Calculated properties

[r2SCAN] SnIn4S8 [R3m]: refractive indices for light polarised (across c) = 2.536, refractive indices for light polarised (along c) = 2.581